DFT results

crystal  symmetry  system  functional  result  lab value
Cs2HgPdBr6  I4/mmm  element: Cs  PBEsol, harmonic  ω_upper/ω_lower for the first phonon band gap (PBEsol, 1 if none) 1.13; PBEsol zero-point energy 15.4 meV/atom; PBEsol vibrational entropy S_vib at 298 K 546 J/(mol K); harmonic lattice specific heat at 298 K computed with the PBEsol functional 244 J/(mol K); PBEsol cesium phonon band center 38 cm-1; PBEsol rms displacement of Cs along one axis at 298 K 0.216 Å  -
Li4Ti11B6O12  P321  -  r2SCAN, harmonic, at constant volume  Cv (r2SCAN, harmonic, T = 298 K) 578 J/(mol K)  -
Heusler Ni2HfAl  Fm-3m  -  PBEsol, quasi-harmonic to first order, at constant pressure  Cp at room temperature (PBEsol) 97.2 J/(mol K)  -
Li5Te2Br  P3m1  -  PBEsol, quasi-harmonic to first order, at constant pressure, with the electrons' part, if any  Cp at room temperature (PBEsol) 185.6 J/(mol K)  -
FeSi-type RuSi  P2_13  -  PET-OMAD-S (machine-learned potential)  lowest ω_opt(Γ) (< 0 if imaginary) 138.1 cm-1; orientation-averaged linear thermal expansion coefficient αL(300 K) 5.651 ppm/K; mode-averaged Grüneisen parameter at room temperature 1.212; constant-pressure heat capacity at room temperature 43.88 J/(mol K); third-law entropy at 298.15 K 48.26 J/(mol K)  -
Ni3V2S6  P-31m  double counting: fixed, kelvin: 600  PBEsol+DMFT at 600 K with a fixed double counting  magnetic-ion share of the DMFT DOS at the gap edge where that share is smaller (0 if gapless or if a wide band sets the gap) 0.0 %; electronic heat capacity coefficient by DMFT 36 mJ/(mol K²)  -
zinc-blende SiC  -  at 4 GPa  PET-OMAD-S (machine-learned potential)  orientation-averaged linear thermal expansion coefficient αL(300 K) 2.115 ppm/K; mode-averaged Grüneisen parameter at room temperature 0.659; constant-pressure heat capacity at room temperature 26.96 J/(mol K); third-law entropy at 298.15 K 17.092 J/(mol K)  SiC (3C, F-43m) at ambient pressure: heat capacity = 25.6 J/(mol K); SiC (cubic, beta, F-43m) at ambient pressure: standard entropy = 16.61 J/(mol K) (298.15 K); SiC (phase not stated) at ambient pressure: Grüneisen parameter = 0.76 (high-temperature value, thermal expansion); SiC (β, F-43m) at ambient pressure: linear thermal expansion coefficient = 4.4 10⁻⁶/K (ceramic, sintered with B and C additives)
Nd2Ni3As4  C222  -  a learned potential, quasi-harmonic to first order, at constant pressure, on a structure that the potential relaxed and DFT didn't  Cp at room temperature (MLIP) 216.9 J/(mol K)  -
LiTaO3  P6322  -  PET-OMAD-S (machine-learned potential)  third-law entropy at 298.15 K 84.25 J/(mol K)  LiTaO3 (hexagonal, R3c): standard entropy = 90 J/(mol K) (298 K)
alpha-Mg  -  -  DFT-PBEsol  lowest ω_opt(Γ) (< 0 if imaginary) 131.6 cm-1; orientation-averaged linear thermal expansion coefficient αL(300 K) 22.66 ppm/K; linear thermal expansivity normal to the c-axis at room temperature 23.43 ppm/K; αc at room temperature 21.11 ppm/K; mode-averaged Grüneisen parameter at room temperature 1.477; constant-pressure heat capacity at room temperature 24.47 J/(mol K)  linear thermal expansion coefficient = 26 10⁻⁶/K (293 to 373 K), linear thermal expansion coefficient = 27.1 10⁻⁶/K (in the basal plane, 293 K), linear thermal expansion coefficient = 26 10⁻⁶/K (along c, 293 K), Grüneisen parameter = 1.46 (at normal volume (V/V0 = 1)), heat capacity = 24.89 J/(mol K) (near room temperature)
SrCa2Hg  Cmcm  -  a learned potential, harmonic, at constant volume, on a structure that the potential relaxed and DFT didn't  harmonic heat capacity at 298 K by a learned potential 97.6 J/(mol K)  -
ZrSiO4  I41/amd  at 10 GPa  PET-OMAD-S (machine-learned potential)  lowest ω_opt(Γ) (< 0 if imaginary) 91.64 cm-1; orientation-averaged linear thermal expansion coefficient αL(300 K) 1.834 ppm/K; mode-averaged Grüneisen parameter at room temperature 0.536; constant-pressure heat capacity at room temperature 99.00 J/(mol K); third-law entropy at 298.15 K 84.48 J/(mol K)  ZrSiO4 (tetragonal, I41/amd) at ambient pressure: standard entropy = 85 J/(mol K); ZrSiO4 (zircon, I41/amd) at ambient pressure: linear thermal expansion coefficient = 4.5 10⁻⁶/K (293 to 1273 K), Grüneisen parameter = 1.071 (298 K), heat capacity = 98.8 J/(mol K) (298 K)